Computed values

Sr3ScZn4 (P4/mmm) by r²SCAN => bulk elastic modulus 36 GPa